First-principles data

Within r²SCAN+U, NiCo2Ti3(PO4)6 in R3 is found to have a m$_{h}$ (∥ ab) of 49 m0.
monoclinic Cs2Hg2UBr6 in C2/m, monoclinic was studied in r²SCAN+rVV10, where its hole effective mass at 15° from the normal to the ab plane equals 24 m0 and its m* of holes at 15° from the a-axis equals 31 m0.
C2O2N2Br2 in P212121 was studied in r²SCAN+rVV10, where its a-axis hole effective mass equals 2.3 m0, its effective hole mass parallel to b equals 3.5 m0 and its effective hole mass along the crystallographic c axis equals 9.9 m0.
YCuO3 in Pnma was studied in r2SCAN meta-GGA, where its effective hole mass parallel to b equals 2.7 m0, its effective hole mass along the crystallographic c axis equals 2.9 m0 and its a-axis hole effective mass equals 4.5 m0.